Simulation summary

At the r2SCAN level, orthorhombic UFeSi in #62 shows a density of 10.77 g/cm³, an energy above competing phases of -2 meV/atom, a cohesive energy of 5.29 eV/atom and a states at Fermi level of 0.74 per eV per atom.
According to HSE06, tetragonal Na2SnTeS4 in #82 has a calculated band gap of 2.6 eV.
According to r2SCAN, rhombohedral ScIrF6 in #148 has a hole mass (in the ab plane) of 18 m_e and a hole mass (along c) of 7.0 m_e.
At the r2SCAN level, tetragonal MgHf2Ni9 in #123 (+0.8% biaxial strain parallel to (001)) shows a lattice constant a of 3.698 Å, a lattice constant c of 10.83 Å, a density of 10.20 g/cm³, a mean distance to the nearest neighbour of 2.568 Å, a shortest distance from Ni to its first shell of neighbours of 2.545 Å and a longest distance from Ni to its first shell of neighbours of 2.624 Å.
At the PET-OMat-S (machine-learned potential) level, tetragonal NiRhPt4Al6 in #139 shows an elastic constant C44 of 76.38 GPa, a Poisson's ratio (Hill average) of 0.374, a longitudinal speed of sound in a polycrystal of 4.231 km/s, a transverse speed of sound in a polycrystal of 1.895 km/s and an elastic Debye temperature of 262.1 K.
According to r2SCAN, trigonal LaPtSbO6 in #149 has an energy above hull of 0.0 meV/atom, a cohesive energy of 5.20 eV/atom, a density of 7.30 g/cm³ and a formation energy with spin-orbit coupling of -1.966 eV/atom.
At the r2SCAN+U+rVV10 level, Fe5(TeO3)6Cl2 in P1 shows an energy above hull of 6 meV/atom, a density of 5.39 g/cm³ and a formation energy with spin-orbit coupling of -1.335 eV/atom.
At the r2SCAN+rVV10 with HSE06 band edges level, hydrogen in an interstitial position (H_i) in monoclinic V2O3(SeO3)2 in #14 (at the chemical potential limit most favorable to the defect) (remark: further charges may be stable) shows a formation energy with Fermi level at valence band top (charge +1) of -1.90 eV and a formation energy with Fermi level at valence band top (charge 0) of 0.50 eV.
At the r2SCAN with HSE06 band edges level, a neodymium-on-molybdenum antisite (Nd_Mo) in triclinic NdMoO4Br in #2 (2i, frac. coords. 0.27 0.59 0.63, growth conditions minimizing the defect's E_form) (remark: further charges may be stable) shows a formation energy with Fermi level in mid gap of 6.37 eV.
At the HSE06 level, Ti on Zr's site next to a vacancy of Zr in monoclinic ZrO2 in P21/c (remark: some electrons of Ti_Zr–v_Zr(-5) may be the host's own; Ti_Zr–v_Zr(-5) may not be converged; Ti_Zr–v_Zr can rearrange into a lower defect) shows a net spin moment (charge -5) of 1 μB.
At the r2SCAN level, tetragonal SrMnNiAs2 in #119 shows a magnetic moment of 0.6 μB/atom.
At the PET-OMat-S (machine-learned potential) level, trigonal MoReGaC in #164 (remark: without LO-TO splitting) shows a highest zone-center phonon of 604 cm-1.